Sc4As3 in I4/mmm by r2SCAN+rVV10 → volume of the conventional unit cell (Z = 4) 564.2 Å³, volume per atom 20.15 Å³
LuCrF<sub>5</sub> in P4/mmm by r2SCAN+U → conventional cell volume (Z = 1) 140.8 Å³
TiRuCoNi in F-43m by PBE+rVV10L → cell volume V 205.2 Å³, number of formula units Z 4
Na<sub>2</sub>Ir<sub>3</sub>O<sub>9</sub> in Cmcm by DFT-r2SCAN → unit-cell volume 675.4 Å³, number of atoms in the cell 56
Mg<sub>4</sub>Al in I4/m by PET-MAD-S 1.6 (machine-learned potential) → conventional cell volume 210.9 Å³, number of atoms in the cell 10
Cs2ZrF6 in Fm-3m by r2SCAN0 → conventional cell volume 786.2 Å³, number of atoms in the cell 36
Zr5Fe4Co in P4/mmm by DFT-r2SCAN (remark: doubtful) → unit cell volume (Z = 1) 164.9 Å³
Mo<sub>2</sub>CCl<sub>2</sub> in P-3m1 by r2SCAN+rVV10 → cell volume 82.30 Å³, number of formula units Z 1
RbBaSrTlI6 in R3 by optB88-vdW → volume of the unit cell (hexagonal axes) 1524 Å³, number of formula units Z 3, volume per atom 50.79 Å³
RbScSe<sub>4</sub> in P4/nbm by r2SCAN+rVV10 → unit cell volume 310.0 Å³, number of atoms in the cell 12
MgSnSi<sub>2</sub>O<sub>6</sub> in C2/c by DFT-r2SCAN → volume of the unit cell (Z = 4) 528.0 Å³
ordered NbAs<sub>0.5</sub>P<sub>0.5</sub> in Imm2 by AM05 → unit-cell volume (8 atoms) 131.0 Å³, volume per atom 16.37 Å³
Cd<sub>3</sub>HgSb<sub>4</sub>As<sub>4</sub> in R3m by CHGNet 0.3.0 (machine-learned potential) (remark: doubtful: it relaxed to a cell whose proportions differ from the given one's by over 8%) → cell volume V (hexagonal axes, 36 atoms) 981.2 Å³, volume per atom 27.26 Å³
Pt<sub>2</sub>AgIn in P4/mmm by MACE-MPA-0 (machine-learned potential) → cell volume (4 atoms) 68.50 Å³, volume per atom 17.13 Å³
SbAsP<sub>2</sub> in Cm by r2SCAN+D4 → volume of the conventional unit cell (Z = 6) 614.0 Å³
K<sub>3</sub>LiPa<sub>2</sub>Se<sub>6</sub> in C2/m by r2SCAN+rVV10 → cell volume V (24 atoms) 700.6 Å³
Ca<sub>4</sub>La<sub>3</sub>YZn<sub>4</sub> in Cm by r2SCAN+SOC → unit cell volume (Z = 2) 721.0 Å³, volume per atom 30.04 Å³
Pb<sub>3</sub>ZnSnS<sub>5</sub> in I4mm by PET-MAD-S 1.6 (machine-learned potential) → volume of the conventional unit cell (Z = 2) 508.4 Å³, volume per atom 25.42 Å³
Mg<sub>3</sub>RhPt<sub>2</sub> in P-3m1 by DFT-r2SCAN → cell volume 181.0 Å³, number of formula units Z 2, volume per atom 15.08 Å³
1T-MnO<sub>2</sub> in P-3m1 by r2SCAN+U → unit cell volume (3 atoms) 33.33 Å³
Ba<sub>4</sub>As<sub>2</sub>Te in I4<sub>1</sub>/amd by r2SCAN+rVV10 → conventional cell volume 1196 Å³, number of formula units Z 4
Ce<sub>3</sub>PdPt<sub>2</sub>Sn<sub>3</sub> in P-62m by DFT-r2SCAN → volume of the unit cell (9 atoms) 209.4 Å³, volume per atom 23.27 Å³
Cd5TeS4 in P3m1 by r2SCAN+rVV10 → volume of the conventional unit cell 535.4 Å³, number of atoms in the cell 20
cubic ReO3 in Pm-3m by DFT-PBE → unit-cell volume 53.76 Å³, number of atoms in the cell 4
HfZr2B6 in R-3m by DFT-PBE → volume of the conventional unit cell (hexagonal axes) 275.1 Å³, number of formula units Z 3
Al4NP2Bi in P-4m2 by BEEF-vdW → unit cell volume 160.3 Å³, number of atoms in the cell 8
Ga<sub>4</sub>AlAs<sub>2</sub>P<sub>2</sub>Sb in Cm by GFN1-xTB (tight binding) → unit-cell volume (20 atoms) 474.3 Å³
GeMoO<sub>4</sub> in I4<sub>1</sub>/a by DFT-r2SCAN → cell volume V 301.2 Å³, number of formula units Z 4
CdHg<sub>4</sub>Se<sub>4</sub>Te in Imm2 by r2SCAN+rVV10 → volume of the unit cell (20 atoms) 600.4 Å³
TiRuFeGe in F-43m by DFT-PBEsol → unit cell volume 203.3 Å³, number of formula units Z 4
Cs<sub>3</sub>AgBr<sub>2</sub> in I4/mmm by DFT-HSE06 → unit-cell volume (Z = 2) 628.1 Å³, volume per atom 52.34 Å³
Mg<sub>2</sub>CdZn<sub>2</sub>O<sub>5</sub> in R-3m by DFT-PBEsol → unit-cell volume (hexagonal axes, 30 atoms) 306.7 Å³